Simulation summary

PET-MAD-S 1.6 (machine-learned potential) predicts that Cd6STeSe4 (C2/m) has a unit cell volume (Z = 2) of 560.5 Å³.